First-principles data

With DFT-r2SCAN, we obtain for Ni3Ge/diamond(110) an interfacial energy per unit area (γ_int) of 4.20 J/m².

Calculations on IrSi on AlN(0001) with DFT-r2SCAN yield an interfacial energy per unit area (γ_int) of 1.96 J/m².

With DFT-r2SCAN, we obtain for Zr5Si3/zinc sulfide (110) an interfacial energy per unit area (γ_int) of -0.386 J/m².

Calculations on NiSi2 on CdSe(0001) with DFT-r2SCAN yield an interfacial energy per unit area (γ_int) of 0.97 J/m².

Calculations on ZrIr3/In2AsP(110) with DFT-r2SCAN yield an interfacial energy per unit area (γ_int) of 0.60 J/m².

Calculations on CuGa2 on Si(001) with DFT-r2SCAN yield an interfacial energy per unit area (γ_int) of 0.89 J/m².

With DFT-r2SCAN, we obtain for LaPd3/3C-SiC(001) an interfacial energy per unit area (γ_int) of 1.04 J/m².

Calculations on zinc/gallium phosphide (001) with DFT-r2SCAN yield an interfacial energy per unit area (γ_int) of 0.54 J/m².